Computed values

- MgGaBi (F-43m): WC volume 26.9 Å³ per atom
- Al2Te5 (I4/m), for T = 300 K: r2SCAN+rVV10 frequency below which heat is carried (50%) 32 cm-1, frequency below which heat is carried (90%) 91 cm-1
- GaAl2Sb3 (Cc): r2SCAN+rVV10 density 4.67 g/cm³, energy above competing phases 3 meV/atom, cohesive energy 3.36 eV/atom
- Pd6Zn5Sb (Cmmm): r²SCAN electrons per atom (filled shells, Sb 5p) 3.7, band centre from the Fermi level (filled shells, Sb 5p) -4.41 eV
- PtCrSe4 (C2/m): r2SCAN+rVV10 resistivity times mean free path along worst axis 47.7 ×10⁻¹⁶ Ω m²
- BiSnSbO6 (P-31c): r²SCAN mean on site force constant (Bi) 136 N/m, mean on site force constant (Sn) 431 N/m, mean on site force constant (Sb) 573 N/m, mean on site force constant (O) 205 N/m
- ZnCoF6 (R-3): HSE06 calculated band gap 3.59 eV
- RhCu6Pt (P-6m2): PBEsol+SOC calculated band gap 0.00 eV
- 1T-silicon ditelluride, -2% [11-20] uniaxial strain: r²SCAN density of states within about 0.2 eV of the Fermi level 0.384 states/eV per atom, mean Fermi velocity 5.329 10⁵ m/s
- Ba3RaF8 (Pm-3m): PBEsol mean electronic relative permittivity 2.426, long-wavelength refractive index (mean over directions) 1.558, birefringence (extraordinary less ordinary index) 0.000
- Cs2Hg2F7 (P-1): r²SCAN sizes of spin moments (with spin-orbit coupling, Hg) 0.17 μB, net spin moment (with spin-orbit coupling) 0.97 μB per formula unit
- Ta5W (P-3m1), under 4 GPa: rev-vdW-DF2 calculated band gap 0.00 eV
- scheelite-type strontium molybdate(VI): r²SCAN static dielectric constant 9.2 [observed: static permittivity 9.49 (ceramic, microwave frequency)]
- HfTaTc2 (Fm-3m): r²SCAN absorption of a small sphere in water (400 to 700 nm) 6.7 μm²/μm³, absorption of a small sphere in water (700 to 1350 nm) 7.7 μm²/μm³
- Zr4Ru5In (P4/mmm): r²SCAN reflectance (450 nm) 52 %, reflectance (550 nm) 49 %, reflectance (633 nm) 49 %, reflectance (650 nm) 50 %
- Fe4PtNi (Cmmm), (001) in-plane biaxial strain of +1.6%: WC density of states within about 0.2 eV of the Fermi level 0.984 states/eV per atom, spin polarisation near the Fermi level -4.88 %, largest spin moment on one atom 2.579 μB
- LiMn(CO3)(SO4) (P21): r2SCAN+U field gradient Vzz (Li) 0.154 ×10²¹ V/m², field gradient's asymmetry (Li) 0.94, quadrupole coupling size (Li) 0.149 MHz, highest NQR line (Li) 0.085 MHz, field gradient Vzz (Mn) 3.69 ×10²¹ V/m², field gradient's asymmetry (Mn) 0.89
- amorphous Co62B33W5: r²SCAN (remark: a learned potential made the glass) harmonic heat capacity (500 K) 0.466 J/(g K), harmonic heat capacity (600 K) 0.478 J/(g K)
- MnFeCuGe2 (100) (Pmma), terminated by half a plane of FeGe2 over MnCu: r²SCAN moment within spheres of topmost atoms (Fe) 2.40 μB, moment within spheres of topmost atoms (Mn) 3.75 μB
- NaLiInBr3 (P21/m): r2SCAN+rVV10 calculated least direct gap 3.38 eV
- AcB3O6 (Ibam): HSE06 calculated band gap 6.68 eV
- LaPt3As (I4mm): r²SCAN states at the Fermi level per eV per atom of its element (La 5d) 0.35, states at the Fermi level per eV per atom of its element (La 4f) 0.076, states at the Fermi level per eV per atom of its element (Pt 5d) 0.37, states at the Fermi level per eV per atom of its element (As 4s) 0.038, states at the Fermi level per eV per atom of its element (As 4p) 0.43
- LaPd2In2 (I4/mmm): r²SCAN electrons per atom (filled shells, In 5s) 1.1, band centre from the Fermi level (filled shells, In 5s) -5.84 eV, electrons per atom (filled shells, In 5p) 2.1, band centre from the Fermi level (filled shells, In 5p) -3.00 eV
- Ag3Zn2In2 (P-1): r²SCAN interband ε2 (3 eV) 8.4, interband ε2 (5 eV) 2.2
- Zn2CrSe3 (Imm2): r²SCAN volume 23.3 Å³ per atom
- RbBr·H2O (Pmma): r2SCAN+rVV10 field gradient Vzz (Br) -3.08 ×10²¹ V/m², field gradient's asymmetry (Br) 0.21, quadrupole coupling size (Br) 23.0 MHz, highest NQR line (Br) 11.6 MHz
- CsBaCl3 (P4/mbm): PBEsol mean electronic relative permittivity 2.633, long-wavelength refractive index (mean over directions) 1.623, birefringence (extraordinary less ordinary index) 0.025
- P6/mmm YSi2(11-20) on R3m InSe(0001): r2SCAN+rVV10 (remark: this method failed a lab check: work of separation) work of separation 0.501 J/m²
- MgTi2Fe8Ga (R3m): r²SCAN field gradient Vzz (Mg) 0.02 ×10²¹ V/m², field gradient Vzz (Ga) -0.33 ×10²¹ V/m², field gradient's asymmetry (Ga) 0.00, quadrupole coupling size (Ga) 1.36 MHz, highest NQR line (Ga) 0.681 MHz
- monazite-type bismuth(III) phosphate, Li interstitial defect (Li_i): r2SCAN with HSE06 band edges (remark: further charges may be stable) emission width at 300 K (hole capture at charge 0) 0.73 eV
- Ba3ZnP2O (P4/mmm), under 1.5 GPa: evGW@r2SCAN calculated smallest direct gap 1.569 eV
- RbGeI3(110) deposited on BP(110): r2SCAN+rVV10 with HSE06 band edges valence offset (film less substrate) 1.89 eV, conduction offset (film less substrate) 0.302 eV